DFT results

DFT (r2SCAN) predicts that cubic ordered Mg0.75Cd0.25Te [No. 215] has a dimensionless Fröhlich hole–LO-phonon coupling strength of 1.2 and a Fröhlich coupling constant αe of 0.53.

DFT (r2SCAN) gives cubic HfPdBa2O6 [No. 225] a dimensionless Fröhlich hole–LO-phonon coupling strength of 3.1 and a Fröhlich coupling constant αe of 1.4.